DFT results

According to PBEsol, ScCu4Ga (space group Cmmm) (at the lattice parameters of YCu4Ga) has an electron-phonon coupling constant λ of 0.477 and an electrons' mean free path at 300 K of 5.865 nm. According to r2SCAN, RuPdZnGa (space group Pmmm) has an electron-phonon coupling constant λ of 0.153 and an electrons' mean free path at 300 K of 20.64 nm. At the PBEsol level, AuAg3 (space group Pmm2) shows an electron-phonon coupling constant λ of 0.164 and an electrons' mean free path at 300 K of 36.37 nm.